Simulation summary

With r²SCAN, we obtain for a neutral Mg vacancy in Li2MgAl2S5 (space group P21) (Mg-rich) a ΔE_f of 6.36 eV.